First-principles data

* Sr3Sc(BO3)3 in R-3, at 600 K: r²SCAN median phonon mean free path for heat conduction 5.8 nm, median velocity of the phonons responsible for heat conduction 3.0 km s⁻¹, median lifetime of the phonons responsible for heat conduction 1.8 ps